Calculated properties

1. Pm-3m BaSnO3(110) on F-43m ZnSe(110): r2SCAN+rVV10 with HSE06 band edges VBO (film relative to the substrate) -2.69 eV, CBO (film relative to the substrate) -2.44 eV
2. monoclinic TiS3(001) on top of cubic AlAs(110): r2SCAN+rVV10 with HSE06 band edges VBO (film relative to the substrate) -0.67 eV, CBO (film relative to the substrate) -1.57 eV
3. cubic NaCl(110) on top of rhombohedral CaPtF6(01-12): r2SCAN+rVV10 with HSE06 band edges VBO (film relative to the substrate) 0.487 eV, CBO (film relative to the substrate) 2.53 eV
4. rhombohedral InGaZnO4(11-20) on top of trigonal CaMg2As2(0001): r2SCAN+rVV10 with HSE06 band edges VBO (film relative to the substrate) -2.35 eV, CBO (film relative to the substrate) -1.20 eV
5. trigonal HfS2(0001) on top of zircon-type HfSiO4(101): r2SCAN+rVV10 with HSE06 band edges VBO (film relative to the substrate) -0.255 eV, CBO (film relative to the substrate) -5.70 eV
6. F-43m InSb(100) on R-3 BaSnF6(11-20): r2SCAN+rVV10 with HSE06 band edges VBO (film relative to the substrate) 7.09 eV, CBO (film relative to the substrate) -0.569 eV
7. matlockite-type NdOCl(001) on top of B1 MgO(100): r2SCAN+rVV10 with HSE06 band edges (remark: 4f levels left out) VBO (film relative to the substrate) -1.94 eV, CBO (film relative to the substrate) -2.70 eV
8. cubic SrTe(100) on top of rhombohedral AlF3(10-14): r2SCAN+rVV10 with HSE06 band edges VBO (film relative to the substrate) 7.32 eV, CBO (film relative to the substrate) -1.23 eV